Task: estimate the optB88-vdW result for a two-dimensional (2D) nanosheet of 1T-titanium diselenide (layer number N = 1).
Answer: cleavage energy 0.42 J/m²

Q: What does rev-vdW-DF2 give for a sheet of SnGeSe2 in Pmc21 (1 layer)?
A: The cleavage energy is 0.50 J/m².

Q: What does DFT (LDA) give for a two-dimensional (2D) nanosheet of alpha-germanium monoselenide (layer number N = 1)?
A: The cleavage energy is 0.43 J/m².

Q: What does rev-vdW-DF2 give for a two-dimensional (2D) nanosheet of rhombohedral ScSbSe$_2$Te in R3m, #160 (layer number N = 1)?
A: The cleavage energy is 0.47 J/m².

Q: What does PET-MAD-S 1.6+D3(BJ) (machine-learned potential) give for a sheet of 2H-SnS2 in P-3m1 (1 layer)?
A: The cleavage energy is 0.29 J/m².

Q: What does PBE+D3(BJ) give for a two-dimensional (2D) nanosheet of rhombohedral InSbSeTe$_2$ in R3m, #160 (thickness of 2 layers)?
A: The cleavage energy is 0.43 J/m².

Task: estimate the PBE+D3(BJ) result for a two-dimensional (2D) nanosheet of monoclinic Sn$_3$S$_5$Se in Cm, #8 (layer number N = 1).
Answer: cleavage energy 0.32 J/m²

Q: What does PBE+D3(BJ) give for a two-dimensional (2D) nanosheet of trigonal ordered In$_{0.5}$Ga$_{0.5}$Se in P3m1, #156 (thickness of 2 layers)?
A: The cleavage energy is 0.32 J/m².

Task: estimate the PBE+D3(BJ) result for a two-dimensional (2D) nanosheet of 3R-niobium diselenide (thickness of 3 layers).
Answer: cleavage energy 0.64 J/m²

Task: estimate the r2SCAN+D3(BJ) result for a two-dimensional (2D) nanosheet of rhombohedral Hf$_3$SSe$_5$ in R3, #146 (thickness of 2 layers).
Answer: cleavage energy 0.34 J/m²

Q: What does DFT (LDA) give for a two-dimensional (2D) nanosheet of hexagonal molybdenum ditelluride (thickness of 2 layers)?
A: The cleavage energy is 0.24 J/m².

Q: What does PBE+D3(BJ) give for a two-dimensional (2D) nanosheet of tetragonal stannous oxide (thickness of 3 layers)?
A: The cleavage energy is 0.58 J/m².

Q: What does r2SCAN+rVV10 give for a two-dimensional (2D) nanosheet of monoclinic HSnPO$_3$ in Cc, #9 (thickness of 2 layers)?
A: The cleavage energy is 0.37 J/m².

Q: What does PBE+D3(BJ) give for a sheet of WSTe in P-3m1 (3 layers)?
A: The cleavage energy is 0.64 J/m².

Q: What does r2SCAN+D3(BJ) give for a sheet of SnGeS2Se2 in Pm (1 layer)?
A: The cleavage energy is 0.30 J/m².

Q: What does SevenNet-0+D3(BJ) (machine-learned potential) give for a two-dimensional (2D) nanosheet of trigonal HfPt$_2$S$_6$ in P-31m, #162 (thickness of 2 layers)?
A: The cleavage energy is 0.54 J/m².

Q: What does PET-OMat-S+D3(BJ) (machine-learned potential) give for a two-dimensional (2D) nanosheet of 3R-MoSSe (thickness of 2 layers)?
A: The cleavage energy is 0.57 J/m².

Task: estimate the PET-MAD-S 1.6+D3(BJ) (machine-learned potential) result for a two-dimensional (2D) nanosheet of monoclinic BiSbTe$_3$ in P2/m, #10 (layer number N = 1).
Answer: cleavage energy 0.34 J/m²

Task: estimate the DFT (LDA) result for a two-dimensional (2D) nanosheet of r-boron nitride (thickness of 2 layers).
Answer: cleavage energy 0.19 J/m²

Task: estimate the rev-vdW-DF2 result for a sheet of Fe2PBr in P4mm (4 layers).
Answer: cleavage energy 0.54 J/m²

Q: What does PBE+D3(BJ) give for a two-dimensional (2D) nanosheet of monoclinic TiSnS$_2$Se$_2$ in Pm, #6 (thickness of 2 layers)?
A: The cleavage energy is 0.38 J/m².

Task: estimate the PBE+D3(BJ) result for a two-dimensional (2D) nanosheet of rhombohedral Bi$_2$Te$_3$ (bismuth(III) telluride) in R-3m, #166 (thickness of 3 layers).
Answer: cleavage energy 0.46 J/m²

Task: estimate the PBE+D3(BJ) result for a two-dimensional (2D) nanosheet of monoclinic Bi$_2$Sb$_4$Te$_9$ in C2/m, #12 (layer number N = 1).
Answer: cleavage energy 0.45 J/m²

Task: estimate the PBE+D3(BJ) result for a two-dimensional (2D) nanosheet of 2H-niobium disulphide in P6$_3$/mmc, #194 (thickness of 2 layers).
Answer: cleavage energy 0.54 J/m²